Simulation summary

| Crystal | Space group | System | Functional | Maximum S²σ/τ at room temperature [×10¹⁰ W/(m K² s)] | Maximum S²σ/τ at 600 K [×10¹⁰ W/(m K² s)] | Maximum S²σ/τ at 900 K [×10¹⁰ W/(m K² s)] |
|---|---|---|---|---|---|---|
| alpha-quartz-type GaAsO4 | P3_121 | electron carriers | HSE06 + spin-orbit coupling | 2.7 | 7.5 | 13 |